- Mg2Ir2Ga3 in C2/m, biaxial ε_∥ = +1.2%, (001) plane: r2SCAN longest center-to-vertex distance in the Mg coordination polyhedron 3.372 Å, out-of-plane strain normal to (001) -1.221 %